Task: estimate the r2SCAN result for Y2ZnPt3 in R-3m.
Answer: volume of the conventional unit cell (hexagonal axes) 331.1 Å³ and number of formula units Z 3

Task: estimate the r2SCAN result for Nb6Cr7 in R-3m.
Answer: volume of the conventional unit cell (hexagonal axes) 576.8 Å³ and number of formula units Z 3

Task: estimate the HSE06+D3 result for Tl4H4Te3Se in P1.
Answer: volume of the conventional unit cell (12 atoms) 353.9 Å³ and volume per atom 29.49 Å³

Task: estimate the PBEsol result for InGeTe3 in P21/m.
Answer: volume of the conventional unit cell 298.8 Å³ and number of formula units Z 2

Q: What does SCAN give for bcc lanthanum?
A: The volume of the conventional unit cell (2 atoms) is 76.17 Å³.

Q: What does PBEsol give for Mg2Cd5STe6 in Cm?
A: The volume of the conventional unit cell is 906.3 Å³ and the number of formula units Z is 2.

Task: estimate the PET-OMat-S (machine-learned potential) result for Ba2Se3 in I41md.
Answer: volume of the conventional unit cell 667.4 Å³ and number of atoms in the cell 20

Q: What does r²SCAN+U give for CoAlBO4 in Pnma?
A: The volume of the conventional unit cell is 246.7 Å³, the number of formula units Z is 4 and the volume per atom is 8.810 Å³.

Q: What does PBE give for La2AgCuSb4 in P-4m2?
A: The volume of the conventional unit cell (Z = 1) is 208.9 Å³ and the volume per atom is 26.11 Å³.

Task: estimate the PBE+U result for Sr3NiV2O9 in P-3m1.
Answer: volume of the conventional unit cell 179.6 Å³ and number of atoms in the cell 15

Q: What does HSE06 give for Sc2AgF8 in C2/m?
A: The volume of the conventional unit cell is 282.9 Å³ and the number of atoms in the cell is 22.

Q: What does LDA give for half-Heusler ScNiSb in F-43m?
A: The volume of the conventional unit cell is 214.4 Å³, the number of formula units Z is 4 and the volume per atom is 17.87 Å³.

Task: estimate the TM result for TaW in Pm-3m.
Answer: volume of the conventional unit cell 33.46 Å³ and number of formula units Z 1

Q: What does PET-OMat-S+D3(BJ) (machine-learned potential) give for GaAl2P3 in Imm2?
A: The volume of the conventional unit cell is 242.8 Å³ and the number of atoms in the cell is 12.

Task: estimate the PBEsol result for ScGaIn2S6 in Pm.
Answer: volume of the conventional unit cell (10 atoms) 239.2 Å³

Task: estimate the r2SCAN result for K2PtZn in P-3m1.
Answer: volume of the conventional unit cell (4 atoms) 128.6 Å³